We ran r²SCAN on LaMn<sub>2</sub>NSi in Cmcm (T/K = 600) and found that its frequency below which heat is carried in 100 nm grains (50%) is 80 cm-1 and its frequency below which heat is carried in 100 nm grains (90%) is 193 cm-1.

When AuSr<sub>8</sub>Zn<sub>2</sub> in P-1 is calculated with r²SCAN, the sizes of spin moments (with spin-orbit coupling, Zn) is 0.17 μB.

We ran HSE06 on MnO<sub>6</sub>Ti<sub>2</sub> in Pbcn and found that its theoretical least direct gap is 3.10 eV.

We ran GAM on AlB<sub>2</sub>GaN<sub>3</sub>Sb in R3m (superlattice period 1 + 1) and found that its density of states within about 0.4 eV of the Fermi level is 0.102 states/eV per atom.

We ran r²SCAN on Cu3AmS3 in P-31m and found that its energy of formation is -0.89 eV per atom.

When a GdRuSi(100) slab in P4/nmm (d<sub>slab</sub> = 4.2 Å) is calculated with r2SCAN+SOC (remark: doubtful: it includes the strain energy of another functional's geometry), the surface energy is 1.67 J/m².

We ran r²SCAN on IrLaSn<sub>2</sub> in Cmcm and found that its mean Bader basin volume (La) is 23.9 Å³, its mean Bader basin volume (Ir) is 26.1 Å³ and its mean Bader basin volume (Sn) is 25.2 Å³.

When YMnIrGe2 in I-4m2 is calculated with r²SCAN, the field gradient Vzz (Y) is -2.07 ×10²¹ V/m², the field gradient's asymmetry (Y) is 0.28, the field gradient's asymmetry (Mn) is 0.93, the quadrupole coupling size (Mn) is 6.88 MHz and the highest NQR line (Mn) is 1.84 MHz.

When LiMnO<sub>5</sub>Pa in C2/c is calculated with r2SCAN+U, the electrons per atom (filled shells, Mn 3d) is 4.8, the band centre from the valence band top (filled shells, Mn 3d) is -3.86 eV, the electrons per atom (filled shells, Pa 6d) is 1.5, the band centre from the valence band top (filled shells, Pa 6d) is -3.60 eV, the electrons per atom (filled shells, Pa 5f) is 1.5 and the band centre from the valence band top (filled shells, Pa 5f) is -2.02 eV.

We ran PET-OMat-S (machine-learned potential) on Mo2Si3C5 in R3m (+1% biaxial strain in the (0001) plane) and found that its energy relative to the unstrained cell is 2.649 meV/atom and its mean in-plane stress, positive in tension is 3.749 GPa.

We ran HSE06 on Ga<sub>2</sub>MgN<sub>4</sub>Si in I-42m and found that its complexity factor of the holes in HSE06 is 1.9, its hole mass in HSE06, in the lightest direction is 0.79 mₑ, its hole mass in HSE06, in the heaviest direction is 1.56 mₑ, its least vertical distance from the holes' band to the next, near its edge, in HSE06 is 0.06 eV, its assured complexity factor of the holes in HSE06 is 1.8 and its assured density-of-states mass of the holes in HSE06 is 1.73 mₑ.

When Al<sub>3</sub>C<sub>3</sub>Ti<sub>2</sub>W<sub>4</sub> in C2/c is calculated with r²SCAN, the field gradient Vzz (Ti) is 2.24 ×10²¹ V/m², the field gradient's asymmetry (Ti) is 0.35, the quadrupole coupling size (Ti) is 13.4 MHz and the highest NQR line (Ti) is 2.83 MHz.

When carbon in an interstitial position (C<sub>i</sub>) in Cu<sub>2</sub>HgSe<sub>2</sub>SiTe<sub>2</sub> in C2 is calculated with r2SCAN+rVV10, against HSE06's band edges, the defect's donor level, below the conduction-band bottom is 0.80 eV and the defect's deepest level, from the nearer band edge is 0.03 eV.

When fluorine substituting for selenium (FSe) in Cu<sub>2</sub>GeHgS<sub>2</sub>Se<sub>2</sub> in C2 (growth conditions most conducive to defect formation) is calculated with r2SCAN with HSE06 band edges, the formation energy with Fermi level at valence band top (charge +1) is 0.46 eV, the formation energy with Fermi level at valence band top (charge 0) is 1.21 eV and the formation energy with Fermi level at valence band top (charge -1) is 2.18 eV.

We ran r²SCAN on Ba<sub>2</sub>GaPt<sub>3</sub> in Pmm2 and found that its lowest optical phonon at the zone centre (negative if imaginary) is 46.92 cm⁻¹.

When vacancy-ordered double perovskite Br<sub>6</sub>K<sub>2</sub>Pd is calculated with r2SCAN+rVV10, the nearest neighbours (Pd–Br) is 2.48 Å and the nearest neighbours (K–Br) is 3.60 Å.

We ran MACE-MPA-0 (machine-learned potential) on Mg3AuGa3Ge2 in P-62m and found that its lowest optical phonon at the zone centre (negative if imaginary) is 50.89 cm⁻¹.

When Cd2HgAsI3 in Pm is calculated with r2SCAN+D3(BJ) (remark: doubtful: it includes the strain energy of another functional's geometry), the energy of formation is -0.59 eV per atom.

When K<sub>2</sub>PaSe<sub>6</sub>Y<sub>2</sub> in C2/m is calculated with r2SCAN+rVV10, the electrons per atom (filled shells, K 3p) is 6.0, the band centre from the valence band top (filled shells, K 3p) is -14.66 eV, the electrons per atom (filled shells, Y 4d) is 1.7, the electrons per atom (filled shells, Pa 6d) is 2.4, the electrons per atom (filled shells, Pa 5f) is 1.8 and the band centre from the valence band top (filled shells, Pa 5f) is -1.05 eV.

When holes in ordered HgSe<sub>0.25</sub>S<sub>0.75</sub> in Pmn2<sub>1</sub> is calculated with r2SCAN+SOC (remark: The undoped crystal's own electrons and holes change the coefficient by 10 μV/K or more up to 10¹⁹ per cm³ at 300 K, up to 10²⁰ at 600 K and up to 10²⁰ at 900 K, and the second set's often at heavier doping and lower temperature too. Those values, of which some even have their sign reversed, hang on the overlap, and on giving electrons and holes the same relaxation time. r2SCAN can close a real gap), the highest power factor over relaxation time (with a coefficient of at least 100 microvolt per K, 300 K) is 7.4 ×10¹⁰ W/(m K² s).

When the (11-20) surface of KZnP in P-6m2 (8.1 Å film) is calculated with r2SCAN+rVV10, the surface electron affinity is 2.19 eV.

We ran r²SCAN on NiPt<sub>4</sub>Rh<sub>4</sub> in I4/mmm and found that its net moment is 0.56 μB per atom.

We ran r²SCAN on CsF<sub>5</sub>Hg in Imma and found that its states at the Fermi level is 0.42 per eV per atom.

We ran GGA-PBEsol on FrCs2I2Br in Cm and found that its elastic Debye temperature is 92.48 K.